{"formula": "Fe₄Co₄Ni₅", "sg": "I4/m", "xc": "r2SCAN meta-GGA", "bulk modulus [GPa]": 202}
{"formula": "ordered Rb₀.₅Na₂.₅P", "sg": "Immm", "xc": "r2SCAN+rVV10 shifted to the HSE06 gap", "refractive index at long wavelengths": 2.64, "electronic permittivity": 6.95, "refractive index at 589 nm": 2.81, "birefringence at long wavelengths": 0.085, "birefringence at 589 nm": 0.512, "onset of direct absorption at 1 per μm [eV]": 0.63}
{"formula": "InGaBP₃", "sg": "P6₃mc", "xc": "DFT (PBEsol)", "elastic constant C44 [GPa]": 39.21, "Poisson's ratio (Hill average)": 0.284, "Vickers hardness (empirical estimate) [GPa]": 6.534, "longitudinal speed of sound in a polycrystal [km/s]": 5.798, "transverse speed of sound in a polycrystal [km/s]": 3.185, "elastic Debye temperature [K]": 398.2}
{"formula": "Cu₂HgGeTe₂Se₂", "sg": "Fmm2", "xc": "r2SCAN+rVV10", "field gradient Vzz (Cu) [×10²¹ V/m²]": 0.95, "field gradient's asymmetry (Cu)": 0.27, "quadrupole coupling size (Cu) [MHz]": 5.07, "highest NQR line (Cu) [MHz]": 2.56, "field gradient Vzz (Ge) [×10²¹ V/m²]": 1.33}
{"formula": "La₅MgRe₃O₁₆", "sg": "P1̄", "xc": "r2SCAN shifted to the HSE06 gap", "refractive index at 589 nm (at 52° from b)": 2.01, "refractive index at 589 nm (at 30° from c)": 2.83, "refractive index at 589 nm (at 39° from a)": 2.89}
{"formula": "HfPd₇", "sg": "I4/mmm", "xc": "r2SCAN meta-GGA", "resistivity times mean free path along worst axis [×10⁻¹⁶ Ω m²]": 18.9}
{"formula": "Pd₅TlTe₂", "sg": "I4/mmm", "xc": "r2SCAN+rVV10", "density [g/cm³]": 10.45, "cohesive energy [eV/atom]": 3.91, "states at Fermi level [per eV per atom]": 0.527}
{"formula": "CuPd(110) on Ca-ended CaSnO₃(010)", "xc": "r2SCAN+rVV10", "remark": "this method failed a lab check: a work of adhesion's change between two substrates", "work of separation [J/m²]": 1.10, "work of adhesion (at most twice the metal's surface energy) [J/m²]": 1.10, "contact angle [degrees]": 116}
{"formula": "CdMg7S6Se2", "sg": "P3m1", "xc": "HSEsol", "calculated band gap [eV]": 3.28}
{"formula": "KTl2TiBr6", "sg": "P-1", "xc": "r2SCAN+U+rVV10", "magnetisation [T]": 0.035}
{"formula": "La₂Pd₄AgP₃", "sg": "P4̄m2", "xc": "r2SCAN meta-GGA", "colour CIELAB (L*)": 70, "colour CIELAB (a*)": 3, "colour CIELAB (b*)": -2, "colour CIELAB (C*)": 4}
{"formula": "L12 ZnPt₃", "sg": "Pm3̄m", "case": "with the lattice vectors of CoPt₃", "xc": "DFT (PBEsol)", "lowest optical phonon at the zone centre (negative if imaginary) [cm⁻¹]": 122.0}
{"formula": "1T-VS₂", "xc": "DFT-LDA", "bulk modulus [GPa]": 67}
{"formula": "DyMgSn", "sg": "I4/mmm", "xc": "r2SCAN meta-GGA", "states at the Fermi level [per eV per atom]": 0.33}
{"formula": "Sr₃PdAs₄", "sg": "Immm", "xc": "r2SCAN+rVV10", "formation energy [eV per atom]": -1.05}
{"formula": "NaLiAg₂HfS₄", "sg": "P4̄2m", "case": "+1% (001) biaxial strain", "xc": "r2SCAN meta-GGA", "volume [Å³ per atom]": 25.2}